crystal	symmetry	functional	result
alpha-SnS	Pnma, no. 62	rev-vdW-DF2	volume of the conventional unit cell (Z = 4) 197.0 Å³
Sr₂Au₆Pb	Fm-3m, no. 225	r2SCAN	unit-cell volume (36 atoms) 894.0 Å³; volume per atom 24.83 Å³